Simulation summary

Crystal & Space group & Theory & Remark & Result \\
\hline
AgV2(P2O7)2 & P-1 & r²SCAN+U & - & total spin moment 3.00 μB per formula unit \\
cubic double perovskite Sr2NiMoO6 & - & PBEsol & other calculations of this phase find no net moment & net moment 2.0 μB/formula unit \\